First-principles data

Q: What does derived from r2SCAN and from diffusion Monte Carlo on cohesion (with LDA's fixed nodes) give for monoclinic Y2O3 (C2/m)?
A: The cohesive energy density (CED) from diffusion quantum Monte Carlo is 0.530 eV/Å³.